First-principles data

r²SCAN run on ZnAg4Cu2O8 in I4/mmm, no. 139 (remark: doubtful: the cell and its end members may not have kept one structure) finished: mixing energy relative to Cu6ZnO8 and Ag6ZnO8 in the Fm-3m structure = -0.134 meV per atom